DFT results

According to HSE, Rb3K3MgBr8 (space group R-3m) has a computed smallest direct gap of 5.32 eV, a computed SOC-corrected band gap of 5.16 eV and a computed lowest direct energy gap with spin–orbit effects of 5.16 eV.
According to r²SCAN+U+rVV10, MnCr2O8 (space group P-3) has a linear pressure coefficient of Eg of 24.2 meV/GPa, a computed change in band gap per unit volumetric strain of -0.73 eV, a computed rate of change of the minimum vertical gap with the natural logarithm of volume of -0.56 eV, a log-log slope of magnetic moment versus volume of 0.02 and a modulus of hydrostatic compression of 30.4 GPa.